At the r2SCAN+rVV10 shifted to the HSE06 gap level, tetragonal AcTlOBr2 (#129) shows a threshold energy for direct absorption of 1 per micrometer of 3.58 eV, a theoretical optical absorption onset relative to E_g of 0.82 eV, a threshold energy for direct absorption of 10 per micrometer of 3.91 eV, a direct optical absorption coefficient α at λ = 589 nm of 0.00 per μm and an ideal solar cell efficiency η (thickness L = 0.5 μm, direct absorption) of 1.0 %. According to r2SCAN+rVV10 shifted to the HSE06 gap, monoclinic C6H8Br2Cl4N4Pd (#15) has a threshold energy for direct absorption of 1 per micrometer of 3.92 eV, a theoretical optical absorption onset relative to E_g of 0.63 eV, a threshold energy for direct absorption of 10 per micrometer of 4.75 eV, a direct optical absorption coefficient α at λ = 589 nm of 0.00 per μm and an ideal solar cell efficiency η (thickness L = 0.5 μm, direct absorption) of 0.5 %. At the r2SCAN+rVV10 shifted to the HSE06 gap level, Ba2(ClO2)4·7H2O (C2/c) shows a threshold energy for direct absorption of 1 per micrometer of 4.75 eV, a theoretical optical absorption onset relative to E_g of 0.29 eV, a threshold energy for direct absorption of 10 per micrometer of 7.15 eV, a direct optical absorption coefficient α at λ = 589 nm of 0.00 per μm and an ideal solar cell efficiency η (thickness L = 0.5 μm, direct absorption) of 0.0 %. At the r2SCAN+U shifted to the HSE06 gap level, monoclinic VZrO4 (#13) shows a threshold energy for direct absorption of 1 per micrometer of 3.05 eV, a theoretical optical absorption onset relative to E_g of 0.12 eV, a threshold energy for direct absorption of 10 per micrometer of 4.74 eV, a direct optical absorption coefficient α at λ = 589 nm of 0.00 per μm and an ideal solar cell efficiency η (thickness L = 0.5 μm, direct absorption) of 3.1 %. According to r2SCAN shifted to the HSE06 gap, hexagonal Yb4OCl6 (#186) has a threshold energy for direct absorption of 1 per micrometer of 3.67 eV, a theoretical optical absorption onset relative to E_g of 0.66 eV, a threshold energy for direct absorption of 10 per micrometer of 3.80 eV, a direct optical absorption coefficient α at λ = 589 nm of 0.00 per μm and an ideal solar cell efficiency η (thickness L = 0.5 μm, direct absorption) of 1.1 %. According to r2SCAN shifted to the HSE06 gap, tetragonal ThLiNS (#129) has a threshold energy for direct absorption of 1 per micrometer of 3.57 eV, a theoretical optical absorption onset relative to E_g of 0.47 eV, a threshold energy for direct absorption of 10 per micrometer of 4.34 eV, a direct optical absorption coefficient α at λ = 589 nm of 0.00 per μm and an ideal solar cell efficiency η (thickness L = 0.5 μm, direct absorption) of 0.9 %. At the r2SCAN+U shifted to the HSE06 gap level, KSrVF6 (P-31c) shows a threshold energy for direct absorption of 1 per micrometer of 7.31 eV, a theoretical optical absorption onset relative to E_g of 3.54 eV, a threshold energy for direct absorption of 10 per micrometer of 7.64 eV, a direct optical absorption coefficient α at λ = 589 nm of 0.00 per μm and an ideal solar cell efficiency η (thickness L = 0.5 μm, direct absorption) of 0.0 %. According to r2SCAN+rVV10 shifted to the HSE06 gap, SrEuBr2F2 (P4mm) has a threshold energy for direct absorption of 1 per micrometer of 3.67 eV, a theoretical optical absorption onset relative to E_g of 0.27 eV, a threshold energy for direct absorption of 10 per micrometer of 4.49 eV, a direct optical absorption coefficient α at λ = 589 nm of 0.00 per μm and an ideal solar cell efficiency η (thickness L = 0.5 μm, direct absorption) of 0.8 %. At the r2SCAN+U shifted to the HSE06 gap level, trigonal RbMoS2O8 (#147) shows a threshold energy for direct absorption of 1 per micrometer of 4.78 eV, a theoretical optical absorption onset relative to E_g of 0.83 eV, a threshold energy for direct absorption of 10 per micrometer of 6.20 eV, a direct optical absorption coefficient α at λ = 589 nm of 0.00 per μm and an ideal solar cell efficiency η (thickness L = 0.5 μm, direct absorption) of 0.0 %. At the r2SCAN shifted to the HSE06 gap level, SrEu(CN2)Br2 (Cm) shows a threshold energy for direct absorption of 1 per micrometer of 3.42 eV, a theoretical optical absorption onset relative to E_g of 0.24 eV, a threshold energy for direct absorption of 10 per micrometer of 3.52 eV, a direct optical absorption coefficient α at λ = 589 nm of 0.00 per μm and an ideal solar cell efficiency η (thickness L = 0.5 μm, direct absorption) of 1.6 %. At the r2SCAN+U shifted to the HSE06 gap level, orthorhombic MoMn2NaF8 (#65) shows a threshold energy for direct absorption of 1 per micrometer of 5.48 eV, a theoretical optical absorption onset relative to E_g of 1.06 eV, a threshold energy for direct absorption of 10 per micrometer of 5.78 eV, a direct optical absorption coefficient α at λ = 589 nm of 0.00 per μm and an ideal solar cell efficiency η (thickness L = 0.5 μm, direct absorption) of 0.0 %. According to r2SCAN shifted to the HSE06 gap, NaAlNpO5 (C2/c) has a threshold energy for direct absorption of 1 per micrometer of 4.43 eV, a theoretical optical absorption onset relative to E_g of 0.69 eV, a threshold energy for direct absorption of 10 per micrometer of 4.61 eV, a direct optical absorption coefficient α at λ = 589 nm of 0.00 per μm and an ideal solar cell efficiency η (thickness L = 0.5 μm, direct absorption) of 0.0 %.